1. orthorhombic SbSe₃V (space group #62): r2SCAN+rVV10 electron effective mass 1.40 electron masses
2. SrScHfPt2 (space group I-4m2): DFT-r2SCAN states at the Fermi level 0.96 per eV per atom
3. monoclinic Cl₅InKLi (space group #15): r2SCAN+rVV10 mean Bader charge (K) 0.88 e, mean Bader charge (Li) 0.90 e, mean Bader charge (In) 1.77 e, mean Bader charge (Cl) -0.71 e
4. orthorhombic Au₂Mn (space group #63): DFT-r2SCAN magnetic moment 0.0 μB per atom; vs measured: Au2Mn (tetragonal, I4/mmm): saturation moment per atom = 1.16 μB (in a saturating field, field-induced ferromagnetic state, extrapolated to infinite field and 0 K, magnetization)